| Compound | Symmetry | System | Method | Remark | Result | experimental value |
|---|---|---|---|---|---|---|
| Cs2MgI2Cl2 | I4/mmm | -2.25% uniaxial strain along [100] | HSE06 hybrid DFT | - | calculated band gap 4.48 eV | - |
| I6Rb3Y | R-3, no. 148 | - | r2SCAN meta-GGA | - | lowest zone-centre optic mode frequency (negative when imaginary) 28.84 cm^-1; ε_∞ (isotropic average) 2.911; long-wavelength refractive index n_∞ averaged over polarisation directions 1.706; extraordinary minus ordinary refractive index 0.026 | - |
| wurtzite AlN | P63mc | interstitial W | DD-RSH-CAM | further charges may be stable | (2+/+) double donor level above the valence band 3.59 eV; (2+/+) double donor level below the conduction band 2.88 eV; (+/0) donor level above the valence band 4.50 eV; (+/0) donor level below the conduction band 1.97 eV | - |
| O6SSrW | P3, no. 143 | - | DFT (PBEsol) | - | ε(0) 14.7 | - |
| W3Mo6MnCr2 | Imm2 | - | r2SCAN meta-GGA | - | heat of formation 0.14 eV/atom | - |
| CaSb4V3(011) | Fmmm, no. 69 | top layer Sb, then Sb and V | r2SCAN meta-GGA | - | work function φ 4.38 eV | - |
| α-TiNI | Pmmn | interstitial I, in equilibrium with the phases into which the crystal would decompose | r2SCAN+rVV10 with HSE06 band edges | - | defect formation energy at mid-gap 2.07 eV | - |
| Ba3NiO9Os2 | P-3m1, no. 164 | 189Os Mössbauer spectrum | r2SCAN meta-GGA | - | Os isomer shift relative to a ¹⁸⁹Ir source 0.19 mm/s | - |
| F2In(100) | C2/c, no. 15 | top layer half a layer of In, then F | r2SCAN meta-GGA | - | E_surf 0.18 J/m2 | - |
| ordered Mg0.5Zn0.5Se0.5Te0.5 | Pmm2, no. 25 | - | DFT (PBEsol) | - | hole effective mass (harmonic mean over directions) 0.309 m0; G_VRH 17.83 GPa; Young's modulus E in the Hill approximation 47.65 GPa; ν_H 0.336; isotropic aggregate V_P 4.001 km s⁻¹ | - |
| ordered Sr0.5Ca0.5MgSn | P-3m1, no. 164 | - | r2SCAN meta-GGA | - | G 29.8 GPa; Young's modulus 71.0 GPa; Poisson's coefficient ν 0.19; density ρ 4.03 g/cm³; B 35.9 GPa; Ranganathan–Ostoja-Starzewski anisotropy index 0.53 | - |
| Sc3Al2B2 | Cmmm | - | r2SCAN meta-GGA | - | nearest-neighbour B–B distance 1.81 Å; d_NN(Al–B) 2.45 Å; d_NN(Sc–B) 2.49 Å; d_NN(Sc–Al) 2.89 Å | - |
| AgAl2CuO4 | P-6m2, no. 187 | Cu-on-Al antisite defect (CuAl), at the chemical potential limit most favorable to the defect | r2SCAN with HSE06 band edges | further charges may be stable | charge-state -1 formation energy (E_F at the VB maximum) 1.74 eV; charge-state -2 formation energy (E_F at the VB maximum) 4.46 eV | - |
| AsBa3Na3P2 | P-62m, no. 189 | - | r2SCAN+rVV10 shifted to the HSE06 gap | - | long-wavelength limit of the optical refractive index n_∞ 2.73; ε_inf 7.45; index of refraction at 589 nm 3.28; birefringence Δn at long wavelengths 0.005; birefringence Δn at 589 nm 0.156; photon energy hν at the 1 per micron onset of direct absorption 1.68 eV | - |
| As2La2MnO2Zn | P-4m2, no. 115 | evaluated at temperature T = 600 K | r2SCAN meta-GGA | - | cutoff frequency for 50% of the phonon heat transport in 100 nm grains 72 cm^-1; cutoff frequency for 90% of the phonon heat transport in 100 nm grains 345 cm^-1 | - |
| half-Heusler GeHfPt | - | - | DFT (PBEsol) | - | cell volume per atom 18.9 Å^3/atom | - |
| CuPt5Zn6 | P2/m, no. 10 | - | r2SCAN meta-GGA | - | L* (CIELAB colour) 81; CIE a* 1; b* 5; CIELAB chroma C* 5 | - |
| Cu3O5W | Pmma, no. 51 | - | r2SCAN+U | - | maximum on-site magnetic moment 0.57 μ_B; volume magnetization μ_0M 0.00 T; E(lowest non-FM order) − E(FM) -22 meV per magnetic atom | - |
| Pm4N2S3 | C2/m | - | r2SCAN shifted to the HSE06 gap | - | long-wavelength limit of the optical refractive index n_∞ 2.44; ε_inf 5.98; index of refraction at 589 nm 2.62; birefringence Δn at long wavelengths 0.044; birefringence Δn at 589 nm 0.035; photon energy hν at the 1 per micron onset of direct absorption 2.97 eV | - |
| CaCu3Sc2 | P4/mmm, no. 123 | - | r2SCAN meta-GGA | - | calculated band gap 0.00 eV | - |
| Ba2GePt | Amm2, no. 38 | - | r2SCAN meta-GGA | - | Bader volume averaged over Ba sites 30.6 Å^3; Bader volume averaged over Pt sites 35.5 Å^3; Bader volume averaged over Ge sites 31.2 Å^3 | - |
| Fe2Pd5Rh | Pbam, no. 55 | - | r2SCAN meta-GGA | - | ρλ figure of merit along the worst transport axis 12.9 ×10⁻¹⁶ Ω m²; spin polarization of the current 54 % | - |
| FeO6Si2Sr | P-1, no. 2 | - | r2SCAN+U | - | density ρ 3.90 g/cm³; E_compound − E_competing phases 50 meV per atom | - |
| C8H11ClOPtS | P-1, no. 2 | - | r2SCAN+rVV10 | - | heat of formation -0.16 eV/atom | - |
| Al2CaGa2Ir | Pmma, no. 51 | - | r2SCAN meta-GGA | - | Ca 3d partial density of states at the Fermi level per eV per Ca atom 0.17; Ir 5d partial density of states at the Fermi level per eV per Ir atom 0.19; Ga 4s partial density of states at the Fermi level per eV per Ga atom 0.018; Ga 4p partial density of states at the Fermi level per eV per Ga atom 0.23; Al 3p partial density of states at the Fermi level per eV per Al atom 0.14 | - |
| Cu2GeTe3 (010) grown on AlInAs2 (100) [zincblende (110)] | - | - | r2SCAN+rVV10 | - | shortest interatomic distance across the interface 2.34 Å; interface dipole Δ -0.55 eV | - |
| Pt4Ti3 | R-3, no. 148 | - | r2SCAN meta-GGA | - | ε_2^inter(3 eV) 18; ε_2^inter(5 eV) 11 | - |
| hcp Tc | - | - | B3LYP | - | lattice parameter a 2.763 Å; c lattice constant 4.384 Å | a = 2.738, c = 4.393 Å (hcp (Mg type), 298 K) |
| Ba3Mg2Bi4 | C2/m | - | r2SCAN+rVV10 | - | C44 24.9 GPa; C55 22.1 GPa; C66 18.0 GPa; C15 4.4 GPa; C25 -1.9 GPa; C35 2.8 GPa | - |
| Fe2Ni4PdPt | Pmm2, no. 25 | - | r2SCAN meta-GGA | - | cell volume per atom 12.2 Å^3/atom | - |
| Ba3In4O9 | R32, no. 155 | - | SevenNet-l3i5 (machine-learned potential) | - | cell volume per atom 16.1 Å^3/atom | - |
| ordered In0.2Ga0.8P0.8Sb0.2 | R3m, no. 160 | under +2.25% shear between [11-20] and [1-100] | DFT (PBEsol) | - | lowest zone-centre optic mode frequency (negative when imaginary) 36.35 cm^-1 | - |